compound, symmetry, case, method, remark, formation energy from the elements [eV per atom]
Ru5NiNb4, "C2/m, monoclinic", -, r2SCAN meta-GGA, -, -0.26
In2RhHf6, "P-62m, hexagonal", -, r2SCAN meta-GGA, -, -0.36
orthorhombic lithium thiogallate, -, -, DFT (PBE), -, -1.04
Al4Co2Ir, "R-3m, rhombohedral", -, PET-OMat-S (machine-learned potential), -, -0.59
Sr5Si2N6, C2/c, -, r2SCAN meta-GGA, -, -1.20
Mg2Cr3N5, P63/mmc, -, r2SCAN meta-GGA, -, -0.83
Zr3TiN4O2, Cm, -, MS-B86bl, doubtful: it includes the strain energy of another functional's geometry, -1.95
Al2Ag4Y5Gd, "I4/mmm, tetragonal", -, HSE06 hybrid DFT, -, -0.39
TiSHI, "R3m, rhombohedral", -, PET-OMat-S+D3(BJ) (machine-learned potential), -, -0.95
Pb2Li7, "P-3m1, trigonal", -, r2SCAN meta-GGA, -, -0.38
Mg5Ca2Si3, "P4mm, tetragonal", -, DFT (PBEsol), -, -0.26
LuScH2Br4, P-6m2, 1 + 1 superlattice, vdW-DF-C09, doubtful: it includes the strain energy of another functional's geometry, -1.89